First-principles data

According to r2SCAN+rVV10, ZrSn2F8 in C2/m, #12 has a ∂Eg/∂p of -121 meV/GPa, a calculated dE_g/d ln V of 2.38 eV, a calculated volume deformation potential of the minimum direct band gap of 2.89 eV and an inverse volume compressibility of 19.6 GPa. At the r2SCAN+U level, Mg2CoV2O8 in Cmce, #64 shows a ∂Eg/∂p of -13.2 meV/GPa, a calculated dE_g/d ln V of 1.63 eV, a calculated volume deformation potential of the minimum direct band gap of 1.45 eV, a d(log moment)/d(log volume) of -0.03 and an inverse volume compressibility of 124 GPa. At the r2SCAN meta-GGA level, K2Sm2IrO7 in R-3c, #167 (remark: 4f levels left out; 4f moments left out) shows a ∂Eg/∂p of -6.3 meV/GPa, a calculated dE_g/d ln V of 0.56 eV, a calculated volume deformation potential of the minimum direct band gap of 0.78 eV, a d(log moment)/d(log volume) of 0.12 and an inverse volume compressibility of 88.2 GPa. At the r2SCAN meta-GGA level, double perovskite Ba2HoSbO6 (remark: 4f levels left out) shows a ∂Eg/∂p of 80.1 meV/GPa, a calculated dE_g/d ln V of -11.8 eV, a calculated volume deformation potential of the minimum direct band gap of -11.8 eV and an inverse volume compressibility of 148 GPa. At the r2SCAN+rVV10 level, PtGeF6 in C2/m, #12 shows a ∂Eg/∂p of 3.8 meV/GPa, a calculated dE_g/d ln V of -0.13 eV, a calculated volume deformation potential of the minimum direct band gap of -0.33 eV and an inverse volume compressibility of 33.3 GPa. At the r2SCAN+U level, TiGeVO6 in P42nm shows a ∂Eg/∂p of 0.5 meV/GPa, a calculated dE_g/d ln V of -0.12 eV, a calculated volume deformation potential of the minimum direct band gap of -0.12 eV, a d(log moment)/d(log volume) of 0.55 and an inverse volume compressibility of 247 GPa. According to r2SCAN meta-GGA, Ti2Ru3Sb2 in R3m, #160 has a ∂Eg/∂p of -2.2 meV/GPa, a calculated dE_g/d ln V of 0.42 eV, a calculated volume deformation potential of the minimum direct band gap of -1.24 eV and an inverse volume compressibility of 193 GPa. According to r2SCAN+rVV10, ZnGa2Te2Se2 in C2, #5 has a ∂Eg/∂p of 5.2 meV/GPa, a calculated dE_g/d ln V of -0.22 eV and an inverse volume compressibility of 41.8 GPa. According to r2SCAN+U, MgIn2VF6 in Fm-3m, #225 has a ∂Eg/∂p of -12.8 meV/GPa, a calculated dE_g/d ln V of 1.01 eV, a calculated volume deformation potential of the minimum direct band gap of 1.01 eV, a d(log moment)/d(log volume) of 0.01 and an inverse volume compressibility of 79.0 GPa. At the r2SCAN+U level, Ti2OF5 in P3_221, #154 shows a ∂Eg/∂p of 112 meV/GPa, a calculated dE_g/d ln V of -1.86 eV, a calculated volume deformation potential of the minimum direct band gap of -0.02 eV, a d(log moment)/d(log volume) of -0.01 and an inverse volume compressibility of 16.6 GPa. At the r2SCAN+U level, La2NiO3F2 in Cccm, #66 shows a ∂Eg/∂p of -10.9 meV/GPa, a calculated dE_g/d ln V of 1.15 eV, a calculated volume deformation potential of the minimum direct band gap of 1.01 eV, a d(log moment)/d(log volume) of 0.08 and an inverse volume compressibility of 105 GPa. At the r2SCAN meta-GGA level, CsCuZrS3 in Cmcm, #63 shows a ∂Eg/∂p of -10.0 meV/GPa, a calculated dE_g/d ln V of 0.41 eV, a calculated volume deformation potential of the minimum direct band gap of 0.41 eV and an inverse volume compressibility of 40.8 GPa. According to r2SCAN meta-GGA, Ca2AlTiSi2O9F in P1 has a ∂Eg/∂p of 20.4 meV/GPa, a calculated dE_g/d ln V of -2.59 eV, a calculated volume deformation potential of the minimum direct band gap of -2.70 eV and an inverse volume compressibility of 127 GPa. According to r2SCAN meta-GGA, Ba4GaSbO8 in Cmmm, #65 has a ∂Eg/∂p of 49.1 meV/GPa, a calculated dE_g/d ln V of -4.84 eV, a calculated volume deformation potential of the minimum direct band gap of -4.84 eV and an inverse volume compressibility of 98.7 GPa. According to r2SCAN meta-GGA, Sr2MgWN4 in Pmmn has a ∂Eg/∂p of 20.5 meV/GPa, a calculated dE_g/d ln V of -2.00 eV, a calculated volume deformation potential of the minimum direct band gap of -2.27 eV and an inverse volume compressibility of 97.2 GPa. At the r2SCAN+U level, brownmillerite-type Sr2MnGaO5 shows a ∂Eg/∂p of 21.2 meV/GPa, a calculated dE_g/d ln V of -2.67 eV, a calculated volume deformation potential of the minimum direct band gap of -6.29 eV, a d(log moment)/d(log volume) of 0.25 and an inverse volume compressibility of 126 GPa. At the r2SCAN meta-GGA level, InCr5S8 in C2/m, #12 shows a ∂Eg/∂p of -33.2 meV/GPa, a calculated dE_g/d ln V of 1.98 eV, a calculated volume deformation potential of the minimum direct band gap of 1.89 eV, a d(log moment)/d(log volume) of 0.31 and an inverse volume compressibility of 59.7 GPa. According to r2SCAN meta-GGA, La5Y3O12 in I212121 has a ∂Eg/∂p of 0.2 meV/GPa, a calculated dE_g/d ln V of -0.03 eV, a calculated volume deformation potential of the minimum direct band gap of -0.59 eV and an inverse volume compressibility of 126 GPa. At the r2SCAN+rVV10 level, Cs2LiLuSb2 in Ibam, #72 shows a ∂Eg/∂p of -59.9 meV/GPa, a calculated dE_g/d ln V of 1.22 eV, a calculated volume deformation potential of the minimum direct band gap of 0.31 eV and an inverse volume compressibility of 20.4 GPa. At the r2SCAN meta-GGA level, BaSrYNbO6 in F-43m, #216 shows a ∂Eg/∂p of 15.8 meV/GPa, a calculated dE_g/d ln V of -2.36 eV, a calculated volume deformation potential of the minimum direct band gap of -2.36 eV and an inverse volume compressibility of 150 GPa. According to r2SCAN+U+rVV10, Fe7Sb10O18Br8 in P-1, #2 has a ∂Eg/∂p of -57.4 meV/GPa, a calculated dE_g/d ln V of 1.62 eV, a calculated volume deformation potential of the minimum direct band gap of 1.62 eV, a d(log moment)/d(log volume) of 0.01 and an inverse volume compressibility of 28.2 GPa. According to r2SCAN+rVV10, BaAgSb in P-6m2, #187 has a ∂Eg/∂p of -2.4 meV/GPa, a calculated dE_g/d ln V of 0.11 eV, a calculated volume deformation potential of the minimum direct band gap of -2.84 eV and an inverse volume compressibility of 44.4 GPa. According to r2SCAN meta-GGA, CuV3O8 in P-1, #2 has a ∂Eg/∂p of -14.9 meV/GPa, a calculated dE_g/d ln V of 0.53 eV, a calculated volume deformation potential of the minimum direct band gap of -0.39 eV, a d(log moment)/d(log volume) of -0.12 and an inverse volume compressibility of 35.7 GPa. At the r2SCAN+U level, Mn11Fe(PO4)12 in Pm, #6 shows a ∂Eg/∂p of -16.5 meV/GPa, a calculated dE_g/d ln V of 0.84 eV, a d(log moment)/d(log volume) of 0.17 and an inverse volume compressibility of 50.5 GPa. According to r2SCAN+rVV10, Re2O4Cl5 in P1 has a ∂Eg/∂p of -36.2 meV/GPa, a calculated dE_g/d ln V of 0.46 eV, a calculated volume deformation potential of the minimum direct band gap of 0.69 eV, a d(log moment)/d(log volume) of 0.02 and an inverse volume compressibility of 12.6 GPa. According to r2SCAN+rVV10, ordered CdTe0.5S0.5 in P-4m2, #115 has a ∂Eg/∂p of 34.9 meV/GPa, a calculated dE_g/d ln V of -1.79 eV, a calculated volume deformation potential of the minimum direct band gap of -1.79 eV and an inverse volume compressibility of 51.3 GPa. At the r2SCAN meta-GGA level, Bi2ZnF8 in C2/m, #12 shows a ∂Eg/∂p of -40.5 meV/GPa, a calculated dE_g/d ln V of 2.56 eV, a calculated volume deformation potential of the minimum direct band gap of -1.52 eV and an inverse volume compressibility of 63.2 GPa. According to r2SCAN+U, Mn2(SO4)(OH)2 in C2/c, #15 has a ∂Eg/∂p of 1.2 meV/GPa, a calculated dE_g/d ln V of -0.10 eV, a calculated volume deformation potential of the minimum direct band gap of -0.29 eV, a d(log moment)/d(log volume) of 0.07 and an inverse volume compressibility of 78.9 GPa. At the r2SCAN+rVV10 level, C4H2KN5O6 in P2_1/c, #14 shows a ∂Eg/∂p of -105 meV/GPa, a calculated dE_g/d ln V of 1.98 eV, a calculated volume deformation potential of the minimum direct band gap of 1.56 eV and an inverse volume compressibility of 18.9 GPa. According to r2SCAN+rVV10, AuInSe2 in P-1, #2 has a ∂Eg/∂p of -95.1 meV/GPa, a calculated dE_g/d ln V of 2.59 eV, a calculated volume deformation potential of the minimum direct band gap of 2.55 eV and an inverse volume compressibility of 27.2 GPa. According to r2SCAN+U, BaSr2Fe2O6 in I4/mmm, #139 has a ∂Eg/∂p of -12.1 meV/GPa, a calculated dE_g/d ln V of 1.40 eV, a calculated volume deformation potential of the minimum direct band gap of -1.23 eV, a d(log moment)/d(log volume) of 0.15 and an inverse volume compressibility of 116 GPa. At the r2SCAN+rVV10 level, Sr5GeSb2 in Pnma, #62 shows a ∂Eg/∂p of -48.3 meV/GPa, a calculated dE_g/d ln V of 1.39 eV, a calculated volume deformation potential of the minimum direct band gap of 1.39 eV and an inverse volume compressibility of 28.8 GPa.